Simulation summary

formula & space group & method & result \\
\hline
cubic Rb2BiPaO6 & No. 225 & r2SCAN & average QTAIM charge of Rb 0.84 e; average QTAIM charge of Bi 2.59 e; average QTAIM charge of Pa 2.96 e; average QTAIM charge of O -1.21 e \\
orthorhombic Sr2Au2Zn & No. 71 & r2SCAN & average QTAIM charge of Sr 1.35 e; average QTAIM charge of Au -1.30 e; average QTAIM charge of Zn -0.11 e \\
NdV2O6(IO3) & Pbcm & r2SCAN & average QTAIM charge of Nd 2.37 e; average QTAIM charge of V 2.30 e; average QTAIM charge of I 2.75 e; average QTAIM charge of O -1.08 e \\
cubic Sc4Ni7Ge6 & No. 229 & r2SCAN & average QTAIM charge of Sc 1.59 e; average QTAIM charge of Ni -0.47 e; average QTAIM charge of Ge -0.51 e \\
rhombohedral Pb2PoI2 & No. 166 & r2SCAN+rVV10 & average QTAIM charge of Pb 0.84 e; average QTAIM charge of Po -0.70 e; average QTAIM charge of I -0.48 e \\
rhombohedral Y2Pd6Si & No. 166 & r2SCAN & average QTAIM charge of Y 1.81 e; average QTAIM charge of Pd -0.76 e; average QTAIM charge of Si 0.95 e \\
orthorhombic Cs2BeHfSe4 & No. 70 & r2SCAN+rVV10 & average QTAIM charge of Cs 0.82 e; average QTAIM charge of Be 1.61 e; average QTAIM charge of Hf 1.92 e; average QTAIM charge of Se -1.29 e \\
monoclinic Ag2Ge3Br8 & No. 12 & r2SCAN+rVV10 & average QTAIM charge of Ag 0.52 e; average QTAIM charge of Ge 0.99 e; average QTAIM charge of Br -0.50 e \\
monoclinic C14H16N2O2 & No. 4 & r2SCAN+rVV10 & average QTAIM charge of C 0.30 e; average QTAIM charge of H 0.05 e; average QTAIM charge of O -1.19 e; average QTAIM charge of N -1.30 e \\
monoclinic Co5Pd & No. 12 & r2SCAN & average QTAIM charge of Co 0.12 e; average QTAIM charge of Pd -0.59 e \\
trigonal CuTe2 & No. 164 & r2SCAN+rVV10 & average QTAIM charge of Cu 0.19 e; average QTAIM charge of Te -0.09 e \\
triclinic CsK2Fe3(P2O7)2Cl & No. 2 & r2SCAN+U & average QTAIM charge of Cs 0.90 e; average QTAIM charge of K 0.88 e; average QTAIM charge of Fe 1.53 e; average QTAIM charge of P 3.86 e; average QTAIM charge of O -1.57 e; average QTAIM charge of Cl -0.79 e \\
tetragonal SrSnP & No. 129 & r2SCAN+rVV10 & average QTAIM charge of Sr 1.45 e; average QTAIM charge of Sn 0.07 e; average QTAIM charge of P -1.52 e \\
tetragonal Zr4FeRu3 & No. 123 & r2SCAN & average QTAIM charge of Zr 1.48 e; average QTAIM charge of Fe -1.22 e; average QTAIM charge of Ru -1.56 e \\
tetragonal Ba2PdPt4Ge3 & No. 115 & r2SCAN & average QTAIM charge of Ba 1.31 e; average QTAIM charge of Pd -0.20 e; average QTAIM charge of Pt -0.85 e; average QTAIM charge of Ge 0.33 e \\
cubic Am2Sn2O7 & No. 227 & r2SCAN & average QTAIM charge of Am 2.11 e; average QTAIM charge of Sn 2.57 e; average QTAIM charge of O -1.34 e \\
tetragonal Ti5TaRu4 & No. 123 & r2SCAN & average QTAIM charge of Ti 1.34 e; average QTAIM charge of Ta -0.75 e; average QTAIM charge of Ru -1.49 e \\
tetragonal Ba2LaTeO6 & No. 87 & r2SCAN & average QTAIM charge of Ba 1.59 e; average QTAIM charge of La 2.07 e; average QTAIM charge of Te 2.74 e; average QTAIM charge of O -1.33 e \\
Hf2FeCo3 & R-3m & r2SCAN & average QTAIM charge of Hf 1.39 e; average QTAIM charge of Fe -0.41 e; average QTAIM charge of Co -0.79 e \\
tetragonal Ce2Pd2In & No. 127 & r2SCAN & average QTAIM charge of Ce 1.42 e; average QTAIM charge of Pd -1.18 e; average QTAIM charge of In -0.47 e \\
monoclinic AgAuSn3 & No. 15 & r2SCAN & average QTAIM charge of Ag -0.23 e; average QTAIM charge of Au -0.87 e; average QTAIM charge of Sn 0.37 e \\
tetragonal Ti2FeCoIr2In2 & No. 115 & r2SCAN & average QTAIM charge of Ti 1.46 e; average QTAIM charge of Fe -0.06 e; average QTAIM charge of Co -0.22 e; average QTAIM charge of Ir -1.72 e; average QTAIM charge of In 0.41 e \\
FeAgZn2 & R-3m & r2SCAN & average QTAIM charge of Fe 0.08 e; average QTAIM charge of Ag -0.18 e; average QTAIM charge of Zn 0.05 e \\
monoclinic Sc3MgO & No. 8 & r2SCAN & average QTAIM charge of Sc 0.70 e; average QTAIM charge of Mg -0.26 e; average QTAIM charge of O -1.62 e \\